{"formula": "InIrSc2", "sg": "P4/mmm, #123", "xc": "r²SCAN", "ρ(300 K) [micro-ohm cm]": 27.8}
{"formula": "Al4Ga2LuP7", "sg": "Imm2, #44", "case": "at a pressure of 0.5 GPa", "xc": "r²SCAN", "cell length a [Å]": 3.906, "cell length b [Å]": 3.907, "c-axis length [Å]": 39.29, "density ρ [g/cm3]": 3.540, "average nearest-neighbor distance ⟨dNN⟩ [Å]": 2.388, "shortest Ga nearest-neighbour distance [Å]": 2.373}